Computed values

[HSE06] tetraarsenic tetrasulfide in C2/c: calculated band gap = 2.37 eV [observed: As4S4 (α-realgar, P21/c): band gap 2.4 eV]
[r2SCAN] Zn2Pt8Fe in C2/m: Bader partial charge averaged over Fe sites = 1.02 e, Bader partial charge averaged over Pt sites = -0.31 e, Bader partial charge averaged over Zn sites = 0.72 e
[r2SCAN] Zn2YBaGe2 in P6_3/mmc: wavelength at the reflectance minimum = 460 nm, dip reflectance = 37 %
[r2SCAN] ordered W0.5Mo0.5Ru in P4/mmm: basal-plane resistivity scaling figure of merit (ρ0λ) = 4.115 10⁻¹⁶ Ω m², ρ × λ parallel to the c axis = 5.842 10⁻¹⁶ Ω m²